[HSE06, on the structure from r2SCAN, of the electrons alone, at long wavelengths] Ba₄BiAsO [I4mm]: HSE06 birefringence = 0.082, HSE06 refractive index = 2.801